First-principles data

Calculations on TlAgCu2F8 (space group I422) with r2SCAN meta-GGA yield a net magnetic moment of 0.00 μB/atom.

With r2SCAN meta-GGA, we obtain for Ca3Mn3N5 (space group P-1) a net magnetic moment of 0.00 μB/atom.

Calculations on hexagonal FeZn2BiO5 (space group P63/mmc) with r2SCAN+U yield a net magnetic moment of 0.00 μB/atom.

With r2SCAN+U, we obtain for rhombohedral CrYSr3O6 (space group R-3c) a net magnetic moment of 0.00 μB/atom.